Computed values

Task: estimate the GGA-PBE result for CsCl-type IrGa (Pm-3m).
Answer: D_calc 15.23 g/cc, decomposition energy (negative if stable) 4 meV atom⁻¹, cohesive energy 5.34 eV per atom and DOS(EF) 0.29 per eV per atom

Task: estimate the G₀W₀@r²SCAN (with r²SCAN's spin-orbit coupling added) result for KBa2IO6 (Fm-3m).
Answer: calculated minimum direct band gap (G0W0+SOC) 5.74 eV and calculated difference between the direct and fundamental band gaps (G0W0+SOC) 0.00 eV

Task: estimate the r2SCAN meta-GGA result for Fe9Ir7 (Pm-3m, No. 221).
Answer: D_calc 14.29 g/cc, decomposition energy (negative if stable) 37 meV atom⁻¹, cohesive energy 5.90 eV per atom and DOS(EF) 0.62 per eV per atom

Task: estimate the GGA-PBE result for AlB2-type scandium diboride (P6/mmm, No. 191) (P = 6 GPa).
Answer: DOS within ~0.2 eV of EF 0.302 states/eV per atom and mean magnitude of the group velocity on the Fermi surface 6.048 10⁵ m/s

Task: estimate the DFT-LDA result for HfSiO4 (I41/amd) (remark: doubtful).
Answer: CBM effective mass 3.03 m₀

Task: estimate the r2SCAN meta-GGA result for MgTi2TaN5 (Cm).
Answer: D_calc 6.29 g/cc and cohesive energy 6.22 eV per atom

Q: What does GGA-PBEsol give for Ta2IrCu (I4/mmm)?
A: The calculated band gap is 0.0 eV.

Task: estimate the GGA-PBE result for CsSnCl3 (caesium tin chloride) (R-3, No. 148).
Answer: calculated band gap 3.7 eV
In experiments on CsSnCl3 (phase not stated), the band gap is 2.8 eV.

Task: estimate the PET-OMat-S (machine-learned potential) result for O3-NaRhO2 (R-3m, No. 166) (-1.5% equibiaxial strain in (0001)).
Answer: lattice thermal conductivity at 300 K, averaged over x, y and z 32.65 W m-1 K-1, phonon thermal conductivity perpendicular to the c-axis at 300 K 45.28 W m-1 K-1, κph ∥ c at 300 K 7.381 W m-1 K-1 and isotopically pure lattice thermal conductivity κ_pure at 300 K, averaged over x, y and z 32.69 W m-1 K-1

Task: estimate the GGA-PBEsol result for Li3(N3)Br2 (C2/m) (compare: mixture).
Answer: PBEsol band gap 4.00 eV

Task: estimate the r²SCAN, of the electrons alone, at long wavelengths result for CsNaHfF6 (Pnma, No. 62).
Answer: Δn 0.016 and index of refraction 1.443

Q: What does r²SCAN+rVV10 give for Cs3Ta3O6(BO3)2 (P31m, No. 157)?
A: The D_calc is 6.96 g/cc, the decomposition energy (negative if stable) is 22 meV atom⁻¹ and the cohesive energy is 6.56 eV per atom.

Q: What does r²SCAN+rVV10 give for CsSnBSe3 (Cc, No. 9)?
A: The calculated smallest direct gap is 1.39 eV.

Task: estimate the HSE06 hybrid DFT result for NbO2I (Pnma).
Answer: calculated band gap 1.7 eV

Task: estimate the GGA-PBEsol result for ordered Ga0.5Al0.5N (P4/mmm, No. 123) (-2.4% equibiaxial strain in (001)).
Answer: out-of-plane strain ε⊥ for the (001) orientation 2.202 %

Task: estimate the r²SCAN+U result for SrCrO3 (Pm-3m).
Answer: D_calc 5.58 g/cc

Task: estimate the r²SCAN+rVV10 result for K2MnSe2 (Ibam, No. 72).
Answer: D_calc 3.29 g/cc, decomposition energy (negative if stable) -37 meV atom⁻¹ and cohesive energy 3.43 eV per atom

Q: What does GGA-PBE give for Ho2Ir5B2 (R-3m, No. 166)?
A: The D_calc is 16.06 g/cc, the decomposition energy (negative if stable) is -20 meV atom⁻¹ and the DOS(EF) is 0.38 per eV per atom.

Task: estimate the r2SCAN meta-GGA result for CaAuAs (P63/mmc, No. 194).
Answer: average volume per atom 22 Å³ per atom

Task: estimate the r2SCAN meta-GGA result for MnFe6PtN2 (P4/mmm, No. 123).
Answer: D_calc 9.00 g/cc, cohesive energy 4.86 eV per atom and DOS(EF) 0.549 per eV per atom

Task: estimate the HSE06 hybrid DFT result for Rb2TlI3 (P-3m1, No. 164).
Answer: calculated band gap 3.8 eV

Task: estimate the GW (G₀W₀@r²SCAN) result for ordered K1.5Na0.5AuP (Pm, No. 6) (start: r²SCAN).
Answer: calculated band gap 1.6 eV

Q: What does GGA-PBEsol give for ZnGeN2 (zinc germanium dinitride) (R-3m, No. 166) (+1% equibiaxial strain in (0001))?
A: The C33 is 401.7 GPa, the C44 is 50.39 GPa, the E(ε) − E(0) is 2.635 meV atom⁻¹, the avg. in-plane stress (+ = tension) is 5.085 GPa, the Hill-averaged Poisson ratio is 0.298 and the polycrystalline longitudinal elastic wave velocity vl is 6.749 km/s.

Q: What does r2SCAN meta-GGA give for hcp yttrium (+1% equibiaxial strain in (0001))?
A: The ρλ figure of merit for basal-plane transport is 17.09 10⁻¹⁶ Ω m², the out-of-plane (c-axis) ρλ product is 6.397 10⁻¹⁶ Ω m², the E(ε) − E(0) is 1.818 meV atom⁻¹ and the avg. in-plane stress (+ = tension) is 0.924 GPa.